{"formula": "BaLaH5", "sg": "#15", "xc": "mTASK", "direction-averaged hole mass mh (harmonic mean) [m_0]": 1.019}
{"formula": "CdGaSbSe", "sg": "#31", "xc": "r2SCAN+rVV10", "volume [Å^3/atom]": 28.4}
{"formula": "Sr3Pd2Au", "sg": "#65", "xc": "DFT-r2SCAN", "color coordinate L*": 79, "a* (CIELAB colour)": -1, "yellowness (b*)": 7, "C* (CIELAB color)": 7}
{"formula": "CaPdSn", "sg": "P4/nmm", "case": "on the lattice of CaNiSn", "xc": "DFT-r2SCAN", "average distance from each atom to its closest neighbor [Å]": 2.814, "average Pd-site bond length (4 nearest neighbors) [Å]": 2.677}
{"formula": "Ca4Pt2Au", "sg": "#166", "xc": "DFT-r2SCAN", "shear modulus [GPa]": 24.5, "modulus of elasticity [GPa]": 64.2, "ν": 0.31, "density [g/cm^3]": 7.22, "hydrostatic bulk modulus [GPa]": 55.9, "universal anisotropy index A^U": 0.27}
{"formula": "MoCo2NiSi5", "sg": "#8", "case": "+1% strain along [001], no Poisson relaxation", "xc": "DFT-PBEsol", "near-Fermi-level density of states (DOS, window half-width ≈ 0.2 eV) [states/eV per atom]": 0.178, "elastic strain energy [meV per atom]": 1.244, "uniaxial normal stress (compression negative) [GPa]": 3.082}
{"formula": "SrNbF6", "sg": "#166", "xc": "DFT-r2SCAN", "hull distance [meV per atom]": 62, "cohesive energy (E_coh) [eV atom⁻¹]": 5.31, "density [g/cm^3]": 2.89}
{"formula": "MoO(PO4)", "sg": "#62", "xc": "DFT-HSE06", "highest Mo on-site moment magnitude within atom-centered spheres [μB]": 0.42}
{"formula": "AgCo2O4", "sg": "#13", "xc": "r2SCAN+U", "density [g/cm^3]": 5.74, "ΔE vs. competing phases [meV per atom]": 77}
{"formula": "AgCu2F8", "sg": "#14", "xc": "DFT-r2SCAN", "bulk elastic modulus [GPa]": 32}
{"formula": "Sc4CoNi2Au", "sg": "#166", "xc": "DFT-r2SCAN", "average net Bader charge per Sc atom [e]": 1.52, "average net Bader charge per Co atom [e]": -1.44, "average net Bader charge per Ni atom [e]": -1.37, "average net Bader charge per Au atom [e]": -1.90}
{"formula": "P6/mmm YGa2(10-11) on P63/m Si3N4(10-10)", "xc": "r2SCAN+rVV10", "remark": "this method failed a lab check: work of separation", "work of separation per unit area [J/m²]": 2.45}
{"formula": "24R-SiC", "sg": "#160", "xc": "DFT-r2SCAN", "remark": "One structure of this formula that might lie lower, SiC (a second form in space group R3m, with 98 atoms in its primitive cell), went uncalculated, so the energy above the hull may be too low", "hull distance [meV per atom]": 0.0}
{"formula": "Na2LiCoH6", "sg": "#164", "case": "(11-20) surface, 7.5 Å slab", "xc": "DFT-HSE06", "surface formation energy [J/m²]": 0.42}
{"formula": "amorphous La68Zr32 oxide", "xc": "r2SCAN+rVV10", "remark": "a learned potential made the glass", "density [g/cm^3]": 5.888, "modulus of elasticity [GPa]": 89.277, "mean cation coordination number": 6.412, "mean bond distance [Å]": 2.364, "formation energy relative to the pure elements [eV atom⁻¹]": -3.696}
{"formula": "Sc8CTe3S3", "sg": "R-3m", "xc": "DFT-r2SCAN", "free-carrier plasma energy without interband screening [eV]": 2.35, "lowest bare plasma energy over all polarisations [eV]": 1.44, "lowest-energy plasmon [eV]": 17.18, "solar absorptance of an opaque sample [%]": 56, "luminous transmittance of a 10 nm thick film [%]": 49, "width of the energy range where the principal components of Re ε differ in sign [eV]": 0.00}